First-principles data

Li2SbF5 [Cm] by DFT (r2SCAN) => minimum directional electron effective mass 1.02 m_0, electron effective mass in the heaviest direction 2.28 m_0, energy separation to the next conduction band at the CBM 1.27 eV, minimum interband spacing to the next-higher band over near-edge electron states 0.94 eV, energy of the lowest opposite-spin conduction state above the conduction band minimum 0.00 eV, hole effective mass in the lightest direction 1.95 m_0